formula	symmetry	functional	magnetisation [T]	spin polarisation at Fermi level [%]	experiment
inverse Heusler Fe2CoGa	-	r²SCAN	1.59	-51	Fe2CoGa (L2_1, Fm-3m): saturation moment per atom 1.27 μB
Ag6SnF12	R-3, rhombohedral	r²SCAN	0.081	-100	-
La2Y3Rh2	C2/m, monoclinic	r²SCAN	0.019	4	-
VFePt14	P4/mmm	r²SCAN	0.31	4	-
HfFeGe	P4/nmm	r²SCAN	0.62	2	-
ScMg4	I4/m, tetragonal	r²SCAN	0.039	4	-
B2 HfCo	Pm-3m	r²SCAN	0.35	63	-
KHgMn2Cl8	P-1	r²SCAN+U+rVV10	0.34	100	-